CaGeB₃ in Cmmm; GGA-PBE; magnetic moment: 0.00 μB/atom
Cd7Te6Br2 in P-4m2; r2SCAN+rVV10; exfoliation energy: 16.0 meV/Å²
Ti₂IrAl in P4/mmm; r²SCAN (remark: doubtful: the cell is unstable against strain in DFT); elastic constant C11: 129.8 GPa; elastic constant C12: 226.9 GPa; elastic constant C13: 137.4 GPa; elastic constant C33: 236.8 GPa; elastic constant C44: 75.25 GPa
Tl₄GaCl₅ in I4; GGA-PBE; formation energy: -0.98 eV/atom
RbZnP3O9 in R3; r²SCAN; energy above competing phases: 89 meV/atom; cohesive energy: 4.94 eV/atom
MgZn₂O₃ in I4/mmm, -1.5% uniaxial deformation along [001]; PET-OMat-S (machine-learned potential); mean lattice thermal conductivity at 300 K: 8.505 W/(m K); lattice thermal conductivity across the c axis at 300 K: 8.822 W/(m K); mean lattice thermal conductivity at 300 K with a single isotope of each element: 8.586 W/(m K)
NaSnN in P6₃mc; r2SCAN+rVV10; formation energy: -0.23 eV/atom
Ca₂IrH₆ in Fm3̄m; r²SCAN; highest vibration at Γ, without the longitudinal shift: 1837 cm⁻¹; lowest optical vibration: 163 cm⁻¹; frequency of H in step with its own copies: 1153 cm⁻¹
KFeO₃ in Fd3̄m, double counting: following, kelvin: 600; PBEsol+DMFT at 600 K with no U on the anions, paramagnetic; paramagnet's gap by DMFT: 0.5 eV; paramagnet's largest lasting local moment along one axis by DMFT: 2.6 μB; largest instantaneous local moment along one axis by DMFT: 2.91 μB
Sc2AlN3 in P-3m1, +3% biaxial strain in the (10-10) plane, other dimensions held; PBE0; calculated smallest direct gap: 3.697 eV
rock salt sodium fluoride, at 3 GPa; revPBE (remark: doubtful); hole mass (harmonic mean over directions): 2.626 m_e
Li₂SrTa₂O₇ in I4/mmm; r²SCAN (remark: or more); electron mass in the heaviest direction: 50 mₑ